First-principles data

| compound | space group | case | functional | remark | result | expt. |
|---|---|---|---|---|---|---|
| rhombohedral Y₃Pd₈Au | No. 160 | - | r2SCAN | - | Y-4d N(E_F) per eV per Y atom 0.38; Pd-4d N(E_F) per eV per Pd atom 0.42; Au-5d N(E_F) per eV per Au atom 0.035 | - |
| orthorhombic Ni₅Zn (001) surface | No. 59 | - | r2SCAN | - | surface energy 2.00 J m-2 | - |
| CaRu2Ga2C | P4/mmm | - | r2SCAN | - | interband contribution to ε_2 at 0.5 eV 11; interband contribution to ε_2 at 0.75 eV 32; interband contribution to ε_2 at 1 eV 39; interband contribution to ε_2 at 1.25 eV 28; interband contribution to ε_2 at 1.5 eV 21; interband contribution to ε_2 at 2 eV 18 | - |
| orthorhombic Cd₂(SeO₃)F₂ | No. 62 | - | r2SCAN | - | convex hull distance ΔE_hull 0.0 meV/atom; cohesive energy E_c 3.52 eV atom⁻¹; density 5.39 g/cc | - |
| trigonal Mn₂Ga₂Si | No. 164 | - | r2SCAN with spin–orbit coupling | - | magneto-crystalline anisotropy energy density K_MCA 1.09 MJ/m³; MCA energy 0.24 meV per magnetic atom; magnetocrystalline anisotropy field μ₀H_A 3.6 T; magnetic hardness parameter √(K/(μ₀M_s²)) 1.53; theoretical maximum energy product 115 kJ/m³; spin magnetization 0.76 T | - |
| trigonal YAcCu₂Ge₂ | No. 164 | - | HSE06 | - | calculated band-gap energy 0.00 eV | - |
| VNi2Zn | Fm-3m | - | r2SCAN | - | Ni–Zn nearest-neighbor distance 2.48 Å; V–Ni nearest-neighbor distance 2.48 Å | - |
| tetragonal WFePt₄ | No. 123 | - | r2SCAN | - | single-crystal elastic constant C11 442 GPa; single-crystal elastic constant C12 116 GPa; single-crystal elastic constant C13 203 GPa; single-crystal elastic constant C33 362 GPa; single-crystal elastic constant C44 102 GPa; single-crystal elastic constant C66 69.4 GPa | - |
| BeCd3S2Se2 | R3m | - | RS-DDH | - | calculated band-gap energy 2.01 eV | - |
| BaPd2Ge | R-3m | - | r2SCAN | - | average volume per atom 23.5 Å3/atom | - |
| Fe4CoGa2 | R-3m | neutral Ga vacancy, Ga-rich | r2SCAN | ends as Fe on Ga's site beside a vacancy of Fe | formation enthalpy 1.13 eV | - |
| rutile TiO2 | P42/mnm | - | HSE06 | - | high-frequency dielectric constant 6.01; min ω_opt(Γ) 74 1/cm; highest zone-centre vibrational frequency including the LO shift 828 1/cm | electronic permittivity = 7.37 (rutile, weighted mean over directions) |
| FeIrPt6 | I4/mmm | - | HSE06 | - | density of states within about 0.2 eV of the Fermi energy 0.425 states/eV per atom; DOS spin polarization near E_F 9.81 %; maximum spin magnetic moment on a single atom 3.806 μ_B | - |
| Zr3Rh2PdZnAl2 | Amm2 | - | r2SCAN | - | average interband ε₂ between 800 and 2500 nm 32 | - |
| orthorhombic BaCa₂ZnO₄ | No. 63 | - | HSE06 | - | calculated band-gap energy 4.72 eV | - |
| tetragonal LiBSe₂ | No. 122 | - | r2SCAN+D4 | - | strong-absorption edge at α = 10 × 10⁴ cm⁻¹ 4.192 eV; power reflection coefficient at 589 nm 19.90 %; RI at 589 nm 2.611; extinction coefficient k at 589 nm 0.000; RI at 193 nm 2.666; extinction coefficient k at 193 nm 2.454 | - |
| Sr5As2OSe | Cmc21 | - | r2SCAN+rVV10 | - | occupation n_4p per Se atom 5.4; centre of gravity of the occupied Se 4p states with respect to the top of the valence band -2.81 eV | - |
| α-SnSe | - | valence-band holes | HSE06 with spin–orbit coupling | - | S at carrier concentration 1e+18 cm⁻³ and T = 900 K 594 uV/K; S at carrier concentration 1e+19 cm⁻³ and T = 900 K 448 uV/K; S at carrier concentration 1e+20 cm⁻³ and T = 900 K 257 uV/K; S at carrier concentration 1e+21 cm⁻³ and T = 900 K 99 uV/K | - |
| orthorhombic TiTaRe₂Mo₂ | No. 44 | 1/1 SL | PET-OMAD-S (machine-learned potential) | - | enthalpy of formation -0.09 eV atom⁻¹ | - |
| trigonal Ac₃Al₂CrO₉ | No. 164 | - | r2SCAN+U | - | average volume per atom 11.8 Å3/atom | - |
| rhombohedral CsSmS₂ | No. 166 | mobile electrons | r2SCAN with spin–orbit coupling | - | S at carrier concentration 1e+18 cm⁻³ and T = 600 K -609 uV/K; S at carrier concentration 1e+19 cm⁻³ and T = 600 K -411 uV/K; S at carrier concentration 1e+20 cm⁻³ and T = 600 K -220 uV/K; S at carrier concentration 1e+21 cm⁻³ and T = 600 K -73 uV/K | - |
| tetragonal Hf₃Fe₂Ni | No. 123 | +3% [100] uniaxial strain | BLYP | doubtful | E_strain 8.285 meV/atom | - |
| SrPtCuSb₂ | No. 129 | disordered solid solution | r2SCAN | The cell didn't keep the structure that is given, since the atoms of one kind of site moved 0.24 Å together, so its values are those of a distorted form | E_mix 7.2 meV/atom; alloy interaction parameter 0.072 eV per shared site; density 8.55 g/cc; (V − V_Vegard)/V_Vegard 0.0 % | - |
| tetragonal Hf₅Ni | No. 123 | - | HSE06 | - | lowest zone-center optical phonon frequency (negative if imaginary) 51.32 1/cm | - |